YbB₆ (ytterbium hexaboride) (space group Pm3̄m)
functional: r2SCAN+D3
volume of the unit cell: 68.67 Å³
number of formula units Z: 1

cubic tungsten(VI) oxide
functional: MACE-MPA-0 (machine-learned potential)
volume of the unit cell: 57.57 Å³
number of formula units Z: 1